LDA run on rhombohedral AlGa2BAs4 (R3m) finished: unit cell volume (hexagonal axes, Z = 3) = 486.2 Å³
r²SCAN run on orthorhombic SnY2S5 (Imm2) finished: unit cell volume (16 atoms) = 423.0 Å³
r²SCAN run on Rb2MgCdH6 (Fm-3m) finished: unit cell volume (40 atoms) = 568.0 Å³
GGA-PBE run on GaAl4As5 (R3m) finished: unit cell volume (hexagonal axes, 30 atoms) = 707.6 Å³, volume per atom = 23.59 Å³